Calculated properties

- Cs2TeSe2 (space group Immm): DFT-r2SCAN high-frequency dielectric constant 6.64, lowest zone-centre optical mode frequency -43 cm⁻¹, highest Γ-point phonon frequency including LO–TO splitting 179 cm⁻¹